{"compound": "Ti5Fe2Ru8Sn2Si3(101) surface", "space_group": "C2/m, No. 12", "system": "NSP calculation", "method": "r2SCAN+rVV10", "specific surface energy [J/m2]": 2.78}
{"compound": "FeHfTe", "space_group": "F-43m", "system": "(331) surface, no spin", "method": "r²SCAN", "remark": "may be polar", "specific surface energy [J/m2]": 1.67}